Calculations on ilmenite NaNbO<sub>3</sub> with DFT (PBEsol) yield a volume of the unit cell (hexagonal axes) of 390.0 Å³, a number of atoms in the cell of 30 and a volume per atom of 13.00 Å³.
With SevenNet-0 (machine-learned potential), we obtain for monoclinic Ge<sub>5</sub>Si<sub>3</sub> (Cm, monoclinic) a unit-cell volume of 358.2 Å³ and a number of formula units Z of 2.
With r2SCAN+rVV10, we obtain for trigonal SnReSTe<sub>3</sub> (P3m1, trigonal) a unit cell volume (Z = 1) of 150.0 Å³.
With r2SCAN meta-GGA, we obtain for cubic TlInTe<sub>2</sub> (Fd-3m, cubic) a unit cell volume of 2067 Å³, a number of atoms in the cell of 64 and a volume per atom of 32.29 Å³.
With r2SCAN+rVV10, we obtain for rhombohedral Y<sub>8</sub>Ge<sub>3</sub>PTe<sub>4</sub> (R-3m, rhombohedral) a cell volume (hexagonal axes, Z = 3) of 1295 Å³.
With DFT (PBEsol), we obtain for NaSr2TaS6 (Fm-3m) a cell volume (Z = 4) of 940.3 Å³.
With PET-OMAD-S (machine-learned potential), we obtain for tetragonal ScZr<sub>2</sub>Al (I-4m2, tetragonal) a unit cell volume of 163.9 Å³, a number of atoms in the cell of 8 and a volume per atom of 20.49 Å³.
Calculations on trigonal AgAuTa<sub>2</sub>S<sub>4</sub> (P-3m1, trigonal) with r2SCAN meta-GGA yield a unit cell volume of 149.8 Å³ and a number of formula units Z of 1.
With r2SCAN meta-GGA, we obtain for natisite-type Li<sub>2</sub>TiGeO<sub>5</sub> a volume of the unit cell of 193.1 Å³, a number of formula units Z of 2 and a volume per atom of 10.73 Å³.
Calculations on monoclinic UO<sub>2</sub>(SO<sub>4</sub>) (P2<sub>1</sub>/c, monoclinic) with HSE06+D3 yield a volume of the unit cell (32 atoms) of 465.0 Å³.
With DFT-LDA, we obtain for LaCu2GeSi (I4mm) a unit cell volume (Z = 2) of 167.5 Å³.
Calculations on triclinic NaMn<sub>2</sub>O<sub>4</sub> (P-1, triclinic) with r2SCAN+U yield a volume of the conventional unit cell of 81.97 Å³ and a number of formula units Z of 1.
With DFT (PBEsol), we obtain for tetragonal LaZr<sub>2</sub>Zn (P4/mmm, tetragonal) a unit-cell volume (4 atoms) of 88.64 Å³.
With r2SCAN meta-GGA, we obtain for Sr3OsN3 (P63/m) a volume of the unit cell of 277.8 Å³, a number of formula units Z of 2 and a volume per atom of 19.84 Å³.
Calculations on monoclinic Sr<sub>2</sub>RhF<sub>8</sub> (C2/m, monoclinic) with r2SCAN meta-GGA yield a unit cell volume (22 atoms) of 337.9 Å³ and a volume per atom of 15.36 Å³.
With r2SCAN meta-GGA, we obtain for tetragonal Y<sub>2</sub>ScRh<sub>5</sub>Si<sub>2</sub> (P4/mbm, tetragonal) a unit cell volume of 334.6 Å³, a number of formula units Z of 2 and a volume per atom of 16.73 Å³.